Lu3ScC2Cl4 (space group Pm)
functional: r²SCAN+D3(BJ)
unit cell volume (10 atoms): 195.3 Å³

Na2MgZnB2N4 (space group C222, no. 21)
functional: PBEsol
volume of the unit cell (20 atoms): 288.7 Å³

MgY2O4 (space group Cmce, no. 64)
functional: HSE06
volume of the unit cell: 340.7 Å³
number of atoms in the cell: 28

TaVC2 (space group P-6, no. 174)
functional: WC
unit-cell volume: 126.2 Å³
number of atoms in the cell: 12

BaCaZn2Ge2 (space group P-3m1, no. 164)
functional: r2SCAN
unit-cell volume (6 atoms): 146.2 Å³
volume per atom: 24.37 Å³

In3AlP4 (space group Pm, no. 6)
functional: CHGNet 0.3.0 (machine-learned potential)
cell volume: 196.3 Å³
number of formula units Z: 1

Si4C3Sn (space group Pm)
functional: r2SCAN
cell volume V (Z = 1): 108.2 Å³

pyrochlore In2Ir2O7
functional: r²SCAN+rVV10
volume of the conventional unit cell: 993.5 Å³
number of formula units Z: 8

SnGeSi6 (space group P-42m, no. 111)
functional: SevenNet-l3i5 (machine-learned potential)
unit cell volume: 179.8 Å³
number of formula units Z: 1

ordered ZrI1.5Br1.5 (space group Pm, no. 6)
functional: PET-OMat-S+D3(BJ) (machine-learned potential)
cell volume V: 268.5 Å³
number of atoms in the cell: 8

CsCd2F6 (space group P-31m)
functional: r2SCAN
cell volume V (9 atoms): 190.6 Å³

antiperovskite Co3InN
functional: PBE
volume of the unit cell (5 atoms): 56.96 Å³

Rb2HgZnF6 (space group Fm-3m, no. 225)
functional: r2SCAN
volume of the conventional unit cell: 641.2 Å³
number of atoms in the cell: 40

ordered CdS0.25Te0.75 (space group Amm2, no. 38)
functional: r²SCAN+D3(BJ)
cell volume: 513.9 Å³
number of atoms in the cell: 16

Y2N (space group R-3m, no. 166)
functional: r²SCAN+SOC
unit cell volume (hexagonal axes, Z = 6): 379.8 Å³

W4SeS3Te4 (space group Pm, no. 6)
functional: optB88-vdW
unit cell volume (12 atoms): 275.9 Å³

Na2CuP (space group Cmcm, no. 63)
functional: r²SCAN+rVV10
unit cell volume (Z = 4): 305.8 Å³
volume per atom: 19.11 Å³

Sc2SnS4 (space group R-3m)
functional: r²SCAN+D3(BJ)
volume of the unit cell (hexagonal axes, 21 atoms): 514.1 Å³

chalcopyrite AgAlSe2
functional: LDA
conventional cell volume (16 atoms): 374.7 Å³

RbLaO2 (space group R-3m, no. 166)
functional: PBEsol
cell volume (hexagonal axes): 231.5 Å³
number of atoms in the cell: 12

CSe2 (space group Cmce, no. 64)
functional: r²SCAN+rVV10
unit-cell volume (Z = 4): 340.1 Å³
volume per atom: 28.34 Å³

titanite-type CaAlSiO4F
functional: r²SCAN+D3(BJ)-ATM
volume of the unit cell: 341.7 Å³
number of atoms in the cell: 32
volume per atom: 10.68 Å³

Cs2AgVS4 (space group Fddd, no. 70)
functional: HSE06
volume of the conventional unit cell (Z = 8): 2071 Å³

MgPb2Se3 (space group P-3m1, no. 164)
functional: PET-OMat-S (machine-learned potential)
conventional cell volume (6 atoms): 161.4 Å³
volume per atom: 26.89 Å³

In3VO6 (space group R-3, no. 148)
functional: r²SCANh
volume of the conventional unit cell (hexagonal axes): 736.2 Å³
number of formula units Z: 6

TeSe2 (space group C2, no. 5)
functional: r²SCAN+rVV10
cell volume (6 atoms): 173.4 Å³

CsLiSnCl6 (space group P312, no. 149)
functional: HSE06
unit cell volume (Z = 1): 294.5 Å³

BaCuTeF (space group P4/nmm, no. 129)
functional: PET-MAD-S 1.6 (machine-learned potential)
unit cell volume (8 atoms): 183.0 Å³
volume per atom: 22.88 Å³

YSc3O6 (space group R-3, no. 148)
functional: HSE06
volume of the unit cell (hexagonal axes): 395.4 Å³
number of formula units Z: 3

ordered CdI0.5Cl1.5 (space group Cm, no. 8)
functional: r²SCAN+rVV10
volume of the unit cell: 675.0 Å³
number of atoms in the cell: 24

BaInO2Cl (space group P4mm, no. 99)
functional: r2SCAN
unit cell volume: 106.5 Å³
number of formula units Z: 1

PtNi3GeSi3 (space group Pm, no. 6)
functional: BLYP
unit cell volume (8 atoms): 115.3 Å³
volume per atom: 14.41 Å³